Simulation summary

When ordered BaSe₀.₂₅Te₀.₇₅ (Cmmm, #65) is calculated with r²SCAN, the unit cell volume (16 atoms) is 674.9 Å³.

When AgBiRuO4 (P4/nmm) is calculated with r2SCAN+rVV10, the cell volume V (Z = 2) is 176.4 Å³.

When pyrite-type SnN₂ is calculated with PBEsol, the unit-cell volume (Z = 4) is 131.9 Å³.

We ran PBEsol on indium nitride and found that its volume of the conventional unit cell is 61.90 Å³ and its number of atoms in the cell is 4.

When ZrNiCuSi2 (I-4m2) is calculated with SevenNet-0 (machine-learned potential), the cell volume (Z = 2) is 142.3 Å³.

When In7Sn3Bi2 (P2/m) is calculated with r²SCAN, the unit-cell volume is 338.6 Å³, the number of atoms in the cell is 12 and the volume per atom is 28.22 Å³.

We ran PBEsol on Mg2YPd3 (P4/mmm) and found that its cell volume (6 atoms) is 104.2 Å³.

We ran SevenNet-0 (machine-learned potential) on SiSn (Cm, #8) and found that its unit-cell volume is 326.4 Å³ and its number of formula units Z is 6.

When spinel CuCo2Se4 (Fd-3m) is calculated with LDA, the cell volume V (56 atoms) is 928.6 Å³.

We ran PBEsol on aluminum monoxide (Imm2, #44) and found that its unit cell volume (8 atoms) is 116.9 Å³.

When Fr₂TaAt₆ (I4/mmm, #139) is calculated with r2SCAN+rVV10, the volume of the conventional unit cell is 829.8 Å³ and the number of formula units Z is 2.

We ran r²SCAN on DyCu₂Al (P6₃/mmc, #194) and found that its unit cell volume (8 atoms) is 136.6 Å³.

When Na₆SnWO₈ (P2, #3) is calculated with PET-OMat-S (machine-learned potential), the conventional cell volume (Z = 1) is 204.9 Å³.

We ran r2SCAN+rVV10 on Po₅Te₄I (I4/mmm, #139) and found that its unit cell volume is 702.4 Å³ and its number of atoms in the cell is 20.

When MoNiRu (P-6m2) is calculated with PBEsol, the unit cell volume (3 atoms) is 39.59 Å³.

We ran SevenNet-l3i5 (machine-learned potential) on MgAuSb (F4̄3m, #216) and found that its cell volume is 281.4 Å³, its number of atoms in the cell is 12 and its volume per atom is 23.45 Å³.

When Cu₂CdSnS₂TeSe (P1, #1) is calculated with MACE-MPA-0 (machine-learned potential), the cell volume V is 198.3 Å³ and the number of atoms in the cell is 8.

When Cr₄Mn₃ (I4/mmm, #139) is calculated with r²SCAN, the unit cell volume is 196.4 Å³, the number of formula units Z is 2 and the volume per atom is 14.03 Å³.

When Co4Pt5Cu (P4/mmm) is calculated with LDA, the unit cell volume (Z = 1) is 126.7 Å³.

When Zr3Fe2Cu (P4/mmm) is calculated with r²SCAN, the unit cell volume is 100.9 Å³ and the number of atoms in the cell is 6.

When sodium indium tungstate (P2/c, #13) is calculated with PBE0, the unit cell volume is 297.8 Å³ and the number of formula units Z is 2.

We ran HSE06 on Ta₈Al (I4/mmm, #139) and found that its cell volume (18 atoms) is 322.0 Å³ and its volume per atom is 17.89 Å³.

When Fe2PdNi (Pmm2) is calculated with EAM (force field), the cell volume V (4 atoms) is 50.07 Å³.

When CsAlSiO₄ (P6₃, #173) is calculated with r²SCAN, the volume of the conventional unit cell is 227.3 Å³ and the number of formula units Z is 2.